Simulation summary

Crystal, Theory, Result
As₂O₅(101) covered by ThN(111), r2SCAN+rVV10, shortest interatomic distance across the interface 2.14 Å; interfacial dipole -1.55 eV
P63/mmc Hf2S(0001) on P21/c As2Se3(010), r2SCAN+rVV10, shortest interatomic distance across the interface 2.57 Å; interfacial dipole -0.64 eV
Cu₂O(111) covered by Th(111), r2SCAN+rVV10, shortest interatomic distance across the interface 2.23 Å; interfacial dipole -0.54 eV
Si(100) covered by FePt(001), r2SCAN+rVV10, shortest interatomic distance across the interface 2.42 Å; interfacial dipole 0.0873 eV
GaAs(110) covered by NbP(001), r2SCAN+rVV10, shortest interatomic distance across the interface 2.59 Å
AlF₃(101̄4) covered by Al(110), r2SCAN+rVV10, shortest interatomic distance across the interface 1.87 Å; interfacial dipole -1.91 eV
Te(101̄0) covered by Pt₃Te₄(0001), r2SCAN+rVV10, shortest interatomic distance across the interface 3.31 Å; interfacial dipole 0.04 eV
GeAsSe(001) covered by TaB(010), r2SCAN+rVV10, shortest interatomic distance across the interface 2.36 Å; interfacial dipole -0.61 eV
P4132 Ta3Al2C(100) on P42/mcm AgTaF6(001), r2SCAN+rVV10, shortest interatomic distance across the interface 2.11 Å; interfacial dipole 0.19 eV
hexagonal CuI(112̄0) covered by SiO₂(001) (P4₁2₁2), r2SCAN+rVV10, shortest interatomic distance across the interface 1.89 Å
Ca₂SiO₄(100) covered by MgAg(100), r2SCAN+rVV10, shortest interatomic distance across the interface 2.11 Å; interfacial dipole 2.72 eV
ScAlN₂(110) [wurtzite (10-10)] covered by LaCd(110), r2SCAN+rVV10, shortest interatomic distance across the interface 2.30 Å; interfacial dipole 0.88 eV
I-42d MgGeP2(001) on F-43m ZnSe(100), r2SCAN+rVV10, shortest interatomic distance across the interface 2.31 Å
MgGeP₂(001) covered by ZnGeAs₂(100), r2SCAN+rVV10, shortest interatomic distance across the interface 2.32 Å
SiO₂(001) (I4̄2d) covered by GaP(100), r2SCAN+rVV10, shortest interatomic distance across the interface 1.69 Å; interfacial dipole -1.78 eV
BeSe(110) covered by IrO₂(100), r2SCAN+rVV10, shortest interatomic distance across the interface 1.49 Å; interfacial dipole 0.83 eV
NaCl(100) covered by Sr(101̄1), r2SCAN+rVV10, shortest interatomic distance across the interface 3.07 Å; interfacial dipole 1.06 eV
Sb₂Se₃(100) covered by Pt₅Se₄(001), r2SCAN+rVV10, shortest interatomic distance across the interface 2.49 Å; interfacial dipole 0.44 eV
CdO(100) covered by PtTe₂(0001), r2SCAN+rVV10, shortest interatomic distance across the interface 3.02 Å; interfacial dipole -0.15 eV
Bi₂SiO₅(100) covered by cubic PbTiO₃(100), r2SCAN+rVV10, shortest interatomic distance across the interface 1.96 Å; interfacial dipole 1.25 eV
P63/mmc C(0001) on P4/nmm Ba2OTe(001), r2SCAN+rVV10, shortest interatomic distance across the interface 3.57 Å; interfacial dipole 0.07 eV
InSe(0001) (P6̄m2) covered by ScGe(001), r2SCAN+rVV10, shortest interatomic distance across the interface 2.80 Å; interfacial dipole -0.56 eV
Pm-3m NiAl(111) on Pnma TaVO5(010), r2SCAN+rVV10, shortest interatomic distance across the interface 1.75 Å; interfacial dipole -1.90 eV
P63/mmc Cd(0001) on Fm-3m PoO2(111), r2SCAN+rVV10, shortest interatomic distance across the interface 2.41 Å; interfacial dipole -0.414 eV
MgF₂(100) covered by Fe(110), r2SCAN+rVV10, shortest interatomic distance across the interface 2.11 Å; interfacial dipole 0.241 eV
monoclinic HfO₂(101̄) covered by HfSi₂(010), r2SCAN+rVV10, shortest interatomic distance across the interface 1.72 Å
Ca₅P₃O₁₂F(101̄1) covered by CaTi₂O₄(001), r2SCAN+rVV10, shortest interatomic distance across the interface 2.00 Å; interfacial dipole 0.86 eV
Cmce Ga(001) on I4/mmm BaO2(001), r2SCAN+rVV10, shortest interatomic distance across the interface 1.80 Å; interfacial dipole -0.21 eV
GeAsSe(001) covered by Ta(100), r2SCAN+rVV10, shortest interatomic distance across the interface 2.54 Å; interfacial dipole -0.84 eV
GdVO₄(110) covered by MoP(101̄0), r2SCAN+rVV10, shortest interatomic distance across the interface 1.65 Å; interfacial dipole 0.67 eV
"Si(100) covered by rhombohedral BaTiO₃(112̄0), coincidence cell 2", r2SCAN+rVV10, shortest interatomic distance across the interface 1.65 Å; interfacial dipole -1.57 eV
CaS(100) covered by Y₂C(101̄4), r2SCAN+rVV10, shortest interatomic distance across the interface 2.81 Å; interfacial dipole 0.783 eV